First-principles data

- C12H18 (P-1): r²SCAN+rVV10 elastic constant C11 18.8 GPa, elastic constant C12 14.7 GPa, elastic constant C13 5.7 GPa, elastic constant C22 18.2 GPa, elastic constant C23 4.3 GPa, elastic constant C33 32.1 GPa
- Ti2TaAu (P4/mmm): r2SCAN meta-GGA maximum ρλ over the transport axes 11.3 ×10⁻¹⁶ Ω m²
- PdAuZn (I4mm): r2SCAN meta-GGA maximum ρλ over the transport axes 10.5 ×10⁻¹⁶ Ω m²
- LuNi2O4 (Fd-3m), (111) surface, ending in half a plane of Ni over O: r2SCAN meta-GGA E_vac − EF 4.77 eV
- Cs2AgScBr6 (Fm-3m): DFT (PBEsol) wavenumber of the lowest-lying optical phonon at the Brillouin zone centre (negative if imaginary) 16.63 cm^-1
- MnAu6Sn (C2/m): r2SCAN meta-GGA Mn 3d electron count per atom (filled states) 5.4, band center ε_3d − EF of occupied Mn states -3.59 eV, Au 5d electron count per atom (filled states) 9.7, band center ε_5d − EF of occupied Au states -4.69 eV, Sn 5s electron count per atom (filled states) 1.7, band center ε_5s − EF of occupied Sn states -7.30 eV
- Y2ZnAl (Fm-3m): r2SCAN meta-GGA atomic volume 23.1 Å³ per atom
- ε-bismuth oxide, biaxial ε∥ = +3%, (100) plane: r²SCAN+D3(BJ) calculated Eg (direct) 2.837 eV; vs lab value: unstrained Bi2O3 (β, tetragonal, P-421c): band gap = 2.58 eV